1. Al2Te5 (space group I4/m): PBEsol cell volume V (14 atoms) 427.0 Å³, volume per atom 30.50 Å³
2. EuPt2Si2 (space group P4/nmm): r²SCAN cell volume V (Z = 2) 178.0 Å³